First-principles data

r²SCAN shifted to the HSE06 gap run on orthorhombic SrAuScSe3 (Cmcm) finished: long-wavelength refractive index = 2.84, ε_∞ = 8.05, refractive index at 589 nm = 3.23, long-wavelength Δn = 0.186, Δn(589 nm) = 0.271, E_onset (direct absorption, α = 1/μm) = 1.88 eV
r²SCAN run on Ni3PtZn4 (Pmmm) finished: reflectivity at 450 nm = 48 %, reflectivity at 550 nm = 57 %, reflectivity at 633 nm = 61 %, reflectivity at 650 nm = 61 %